Computed values

crystal  symmetry  case  functional  result
Cu3N  Pm-3m  +2.25% biaxial strain in the (001) plane  DFT (PBEsol)  frequency of the lowest Γ-point optical mode (negative values denote imaginary frequencies) 87.18 cm-1
rock salt hafnium(IV) carbide  -  +3% (111) biaxial strain  SG4  frequency of the lowest Γ-point optical mode (negative values denote imaginary frequencies) 393.6 cm-1
Hg2Mg2Se3Te  P-4m2  +0.8% biaxial strain in the (100) plane  PET-MAD-S 1.6 (machine-learned potential)  frequency of the lowest Γ-point optical mode (negative values denote imaginary frequencies) 18.91 cm-1
Ag2ZnPbTe4  I-42m  at 3 GPa  DFT (PBEsol)  frequency of the lowest Γ-point optical mode (negative values denote imaginary frequencies) 20.99 cm-1
Rh3Zn2In  P4/mmm  -  DFT (PBEsol)  frequency of the lowest Γ-point optical mode (negative values denote imaginary frequencies) 101.8 cm-1; 300 K lattice-scattering resistivity in the basal plane 3.986 μΩ·cm; c-axis electron-phonon resistivity at room temperature 5.232 μΩ·cm; e-ph coupling constant 0.118; electron MFP at room temperature 26.48 nm
ScZrRhCu  F-43m  +2.25% (001) biaxial strain  PET-OMAD-S (machine-learned potential)  frequency of the lowest Γ-point optical mode (negative values denote imaginary frequencies) 63.21 cm-1
Li3Tl  Fm-3m  -  hybrid DFT (HSE06)  frequency of the lowest Γ-point optical mode (negative values denote imaginary frequencies) 183.3 cm-1
Si3C  P-3m1  uniaxial [11-20] strain of +2%  GFN1-xTB (tight binding)  frequency of the lowest Γ-point optical mode (negative values denote imaginary frequencies) 56.36 cm-1